Simulation summary

Calculations on the neutral selenium vacancy (V_Se) (site 1 of 7) in W2Mo2SSe7 (space group P3m1) (periodic cell with 36 atoms) with GFN1-xTB (tight binding) (remark: doubtful: it relaxed to a cell whose proportions differ from the given one's by over 8%) yield a calculated widest gap near the Fermi level of 0.318 eV and a calculated gap between filled and empty levels of 0.318 eV.